formula, symmetry, case, theory, result, lab value
trigonal Ca₃SeTe₂, No. 164, in the Ca₃STe₂ lattice, DFT (LDA), orientationally averaged effective hole mass (harmonic average) 0.325 m₀, -
tetragonal zinc telluride (100), No. 136, 14.8 Å thin film, DFT-PBEsol, conduction band minimum below the vacuum level 3.66 eV, ZnTe (F-43m): surface electron affinity 3.5 eV (approximate value)
TiFeRuIr, F-43m, -, DFT (r2SCAN), 5d orbital population per Ir atom (occupied states) 8.0; band center ε_5d − EF of occupied Ir states -3.59 eV, -
trigonal CaSbAsO₆, No. 149, -, hybrid DFT (HSE06), computed Eg^dir 5.337 eV; orientationally averaged effective hole mass (harmonic average) 3.756 m₀, -